Computed values

optB88-vdW predicts that GeSSe (space group P2/m) has a unit cell volume of 132.2 Å³, a number of formula units Z of 2 and a volume per atom of 22.03 Å³.

r2SCAN gives Mn2Ti (space group P6_3/mmc) a conventional cell volume (12 atoms) of 170.3 Å³.